{"compound": "Rb2CrCl4", "space_group": "I4/mmm", "method": "r2SCAN+U+rVV10", "number of 4p electrons per rubidium atom in filled states": 6.0, "mean energy of the filled rubidium 4p states measured from the Fermi level [eV]": -11.86, "number of 3d electrons per chromium atom in filled states": 4.6, "mean energy of the filled chromium 3d states measured from the Fermi level [eV]": -2.96, "number of 3p electrons per chlorine atom in filled states": 5.7, "mean energy of the filled chlorine 3p states measured from the Fermi level [eV]": -4.59}
{"compound": "La5As4N", "space_group": "I4", "method": "r2SCAN+rVV10", "number of 4p electrons per arsenic atom in filled states": 3.8, "As 4p-band center vs. VBM (occupied states) [eV]": -1.47, "number of 2p electrons per nitrogen atom in filled states": 4.0, "N 2p-band center vs. VBM (occupied states) [eV]": -1.66}
{"compound": "Zr3C", "space_group": "Immm", "method": "r2SCAN meta-GGA", "number of 4d electrons per zirconium atom in filled states": 2.9, "mean energy of the filled zirconium 4d states measured from the Fermi level [eV]": -1.66, "number of 2p electrons per carbon atom in filled states": 3.3, "mean energy of the filled carbon 2p states measured from the Fermi level [eV]": -3.17}
{"compound": "Au2GaBi", "space_group": "C2/m", "method": "r2SCAN meta-GGA", "number of 6s electrons per bismuth atom in filled states": 1.9, "mean energy of the filled bismuth 6s states measured from the Fermi level [eV]": -10.92, "number of 6p electrons per bismuth atom in filled states": 3.1, "mean energy of the filled bismuth 6p states measured from the Fermi level [eV]": -3.21}
{"compound": "MgTi2Pt2", "space_group": "P4/mbm", "method": "r2SCAN meta-GGA", "number of 3d electrons per titanium atom in filled states": 2.9, "mean energy of the filled titanium 3d states measured from the Fermi level [eV]": -2.26, "number of 5d electrons per platinum atom in filled states": 8.9, "mean energy of the filled platinum 5d states measured from the Fermi level [eV]": -4.21}
{"compound": "Ca2MgPd4As3", "space_group": "P-4m2", "method": "r2SCAN meta-GGA", "number of 4d electrons per palladium atom in filled states": 9.4, "mean energy of the filled palladium 4d states measured from the Fermi level [eV]": -3.38, "number of 4s electrons per arsenic atom in filled states": 1.7, "mean energy of the filled arsenic 4s states measured from the Fermi level [eV]": -11.56, "number of 4p electrons per arsenic atom in filled states": 4.1, "mean energy of the filled arsenic 4p states measured from the Fermi level [eV]": -3.66}
{"compound": "C12H14BrNO2", "space_group": "P2_1", "method": "r2SCAN+rVV10", "number of 2p electrons per carbon atom in filled states": 2.8, "C 2p-band center vs. VBM (occupied states) [eV]": -5.52, "number of 1s electrons per hydrogen atom in filled states": 0.7, "H 1s-band center vs. VBM (occupied states) [eV]": -6.01, "number of 2p electrons per oxygen atom in filled states": 4.6, "O 2p-band center vs. VBM (occupied states) [eV]": -4.77}
{"compound": "Ba4La2Cu6O13", "space_group": "Fmmm", "method": "r2SCAN+U", "number of 5p electrons per barium atom in filled states": 5.9, "Ba 5p-band center vs. VBM (occupied states) [eV]": -11.00, "number of 5d electrons per lanthanum atom in filled states": 1.2, "La 5d-band center vs. VBM (occupied states) [eV]": -2.90, "number of 4f electrons per lanthanum atom in filled states": 0.3, "La 4f-band center vs. VBM (occupied states) [eV]": -1.67}
{"compound": "CH3O3PPb", "space_group": "R-3", "method": "r2SCAN+rVV10", "number of 6s electrons per lead atom in filled states": 1.9, "Pb 6s-band center vs. VBM (occupied states) [eV]": -4.72, "number of 6p electrons per lead atom in filled states": 0.9, "Pb 6p-band center vs. VBM (occupied states) [eV]": -3.08, "number of 1s electrons per hydrogen atom in filled states": 0.6, "H 1s-band center vs. VBM (occupied states) [eV]": -4.58}
{"compound": "CrCo5As", "space_group": "P4/mmm", "method": "r2SCAN meta-GGA", "number of 4p electrons per arsenic atom in filled states": 3.9, "mean energy of the filled arsenic 4p states measured from the Fermi level [eV]": -5.09}
{"compound": "YZrCu4", "space_group": "P4/mmm", "method": "r2SCAN meta-GGA", "number of 4d electrons per yttrium atom in filled states": 2.5, "mean energy of the filled yttrium 4d states measured from the Fermi level [eV]": -2.31, "number of 4d electrons per zirconium atom in filled states": 3.3, "mean energy of the filled zirconium 4d states measured from the Fermi level [eV]": -2.35, "number of 3d electrons per copper atom in filled states": 9.7, "mean energy of the filled copper 3d states measured from the Fermi level [eV]": -3.30}
{"compound": "PbHgBr4", "space_group": "C2/m", "method": "r2SCAN+rVV10", "number of 6s electrons per lead atom in filled states": 2.0, "Pb 6s-band center vs. VBM (occupied states) [eV]": -6.46, "number of 6p electrons per lead atom in filled states": 1.4, "number of 5d electrons per mercury atom in filled states": 10, "Hg 5d-band center vs. VBM (occupied states) [eV]": -5.78, "number of 4p electrons per bromine atom in filled states": 5.4}
{"compound": "CaRh2GaGe", "space_group": "P4/nmm", "method": "r2SCAN meta-GGA", "number of 4d electrons per rhodium atom in filled states": 8.5, "mean energy of the filled rhodium 4d states measured from the Fermi level [eV]": -2.76, "number of 4s electrons per gallium atom in filled states": 1.2, "mean energy of the filled gallium 4s states measured from the Fermi level [eV]": -6.88, "number of 4p electrons per gallium atom in filled states": 2.1, "mean energy of the filled gallium 4p states measured from the Fermi level [eV]": -3.42}
{"compound": "V12Ge3Sb", "space_group": "Pmmm", "method": "r2SCAN meta-GGA", "number of 5s electrons per antimony atom in filled states": 1.4, "mean energy of the filled antimony 5s states measured from the Fermi level [eV]": -10.99, "number of 5p electrons per antimony atom in filled states": 3.7, "mean energy of the filled antimony 5p states measured from the Fermi level [eV]": -4.50}
{"compound": "NiAuF6", "space_group": "C2/c", "method": "r2SCAN+U", "number of 3d electrons per nickel atom in filled states": 8.1, "Ni 3d-band center vs. VBM (occupied states) [eV]": -2.37, "number of 5d electrons per gold atom in filled states": 8.3, "Au 5d-band center vs. VBM (occupied states) [eV]": -4.65, "number of 2p electrons per fluorine atom in filled states": 5.6, "F 2p-band center vs. VBM (occupied states) [eV]": -3.54}
{"compound": "Bi5Sb7", "space_group": "Cm", "method": "r2SCAN+rVV10", "number of 5p electrons per antimony atom in filled states": 3.3, "mean energy of the filled antimony 5p states measured from the Fermi level [eV]": -2.94}